Computed values

[HSE06+BSE] V2HfSrO8 (space group P-3m1): binding energy E_bind of the lowest momentum-direct exciton = 1.349 eV, energy of the lowest optically active exciton = 3.431 eV, index of refraction at 589 nm (excitons included) = 2.059